DFT results

GGA-PBE gives half-Heusler NbIrGe a crystal density of 10.89 g/cm3, an E_compound − E_competing phases of -124 meV atom⁻¹ and a cohesive energy Ec of 6.63 eV atom⁻¹.